Computed values

compound; symmetry; system; functional; result; expt.
Mg2InSbO6; R3, No. 146; uniaxial strain ∥ [0001]: +2%, transverse dimensions constant; HSE06+BSE; "589 nm reflectivity 11.40 %; refractive index at 589 nm 2.020"; -
CuO; P3m1, No. 156; -; r²SCAN; "589 nm reflectivity 36.70 %; refractive index at 589 nm 1.084; Im(ñ) at 589 nm 1.583; refractive index at 193 nm 1.533; Im(ñ) at 193 nm 0.442"; CuO (C2/c): refractive index = 2.63 (at 589 nm, 298 K)
PbSiCSn; Pmm2, No. 25; -; r²SCAN; "589 nm reflectivity 56.49 %; refractive index at 589 nm 3.426; Im(ñ) at 589 nm 3.450; refractive index at 193 nm 1.147; Im(ñ) at 193 nm 1.914"; -
AuAgCu6In4; P3m1, No. 156; -; r²SCAN; "589 nm reflectivity 66.77 %; refractive index at 589 nm 2.432; Im(ñ) at 589 nm 4.183; Im(ñ) at 193 nm 1.842"; -
Ni3AlGe2; P4/mmm, No. 123; at a pressure of 2.5 GPa; PBEsol; "589 nm reflectivity 47.03 %; refractive index at 589 nm 2.470; Im(ñ) at 589 nm 2.571; refractive index at 193 nm 1.641; Im(ñ) at 193 nm 2.781"; -
ScPt2Hg; P4/mmm; -; r²SCAN; "589 nm reflectivity 50.58 %; refractive index at 589 nm 3.869; Im(ñ) at 589 nm 2.758; Im(ñ) at 193 nm 1.961"; -
post-perovskite MgSiO3; -; -; r²SCAN; "589 nm reflectivity 7.615 %; refractive index at 589 nm 1.762; Im(ñ) at 589 nm 0.000; refractive index at 193 nm 1.971; Im(ñ) at 193 nm 0.051"; MgSiO3 (clinoenstatite): refractive index = 1.66 (at 589 nm, single value)